[PET-OMat-S (machine-learned potential)] Ag2BeSiS4 (I-4): unit cell volume (Z = 2) = 310.9 Å³
[PET-OMAD-S (machine-learned potential)] ordered HgSn0.25Ge0.75S (P3m1) (remark: doubtful: it relaxed to a cell whose proportions differ from the given one's by over 8%): unit cell volume = 271.5 Å³, number of atoms in the cell = 12, volume per atom = 22.62 Å³
[MACE-MPA-0 (machine-learned potential)] Ti2CaSrO6 (I4mm): unit cell volume = 245.0 Å³, number of formula units Z = 2
[AM05] Al2GaInN4 (P-4m2): unit cell volume = 95.39 Å³, number of formula units Z = 1
[r2SCAN+D4] SbOBr (Pnma): unit cell volume (12 atoms) = 311.3 Å³
[r2SCAN+D3(BJ)-ATM] Ca2MgPd2 (Immm): unit cell volume = 222.8 Å³, number of atoms in the cell = 10, volume per atom = 22.28 Å³
[PBE] RuCsSb (P4/nmm): unit cell volume (6 atoms) = 248.7 Å³
[PBEsol] RuHfSn2O6 (Fm-3m): unit cell volume = 510.2 Å³, number of formula units Z = 4
[LDA] La2CaSe3 (P-3m1): unit cell volume = 156.0 Å³, number of atoms in the cell = 6
[r2SCAN+rVV10] NbTe3 (Cmcm): unit cell volume = 428.1 Å³, number of formula units Z = 4
[r2SCAN] Co4Nb2VHf5 (I4/mmm) (remark: doubtful): unit cell volume (24 atoms) = 401.7 Å³
[PBE+D3(BJ)] low cristobalite (SiO2): unit cell volume (Z = 4) = 155.9 Å³, volume per atom = 12.99 Å³
[LDA] In2CS (P3m1): unit cell volume (4 atoms) = 80.49 Å³
[r2SCAN] zinc blende AlAs: unit cell volume = 182.9 Å³, number of formula units Z = 4
[r2SCAN+rVV10] Sn2Au2O3 (P-1): unit cell volume = 823.2 Å³, number of atoms in the cell = 56, volume per atom = 14.70 Å³
[r2SCAN] B2Al4N3As3 (Cm): unit cell volume = 359.0 Å³, number of formula units Z = 2